Ge2Po (Cmcm) by r2SCAN+D4 => magnetic moment 0.00 Bohr magnetons per atom
Nb3 Pb1 S6 (P6_3/mcm, hexagonal) by r2SCAN => B0 68 GPa
Al1 As1 Ga1 N1 (P-4m2, tetragonal) by r2SCAN (remark: without LO-TO splitting) => highest optical phonon frequency at Γ 565 1/cm
ZrTaRu2Si2 (Pm) by r2SCAN => Zr 4d PDOS at EF (states/eV/Zr atom) 0.42, Ta 5d PDOS at EF (states/eV/Ta atom) 0.74, Ru 4d PDOS at EF (states/eV/Ru atom) 0.54, Si 3p PDOS at EF (states/eV/Si atom) 0.14
2D heterostructure MoSeTe/HfS2 by HSE06 with r2SCAN's spin-orbit shift (remark: unreliable, as it has next to no gap) => calculated band gap Eg of the bottom layer 2.01 eV, calculated band gap Eg of the top layer 1.59 eV
Co1 W1 (P6_3/mmc, hexagonal) by r2SCAN => lightness in the CIE L*a*b* color space 80, a* (CIELAB colour) 1, CIE 1976 b* coordinate -1, C* value in CIELAB color space 2
LiYP4O12 (C2/c) by r2SCAN => low-frequency dielectric constant 6.3
MgZrIrMn (F-43m) by r2SCAN => minimum optical phonon frequency ω_min at the Γ point (imaginary modes negative) 109.3 1/cm